Calculated properties

| compound | symmetry | method | offset of the lowest direct gap above the band gap computed with DD-r²SCANH [eV] |
|---|---|---|---|
| tetragonal thallium indium diselenide | - | DD-r²SCANH with spin-orbit coupling | 0.00 |
| C6Cs2N6ReSc | Fm-3m | DD-r²SCANH with spin-orbit coupling | 0.22 |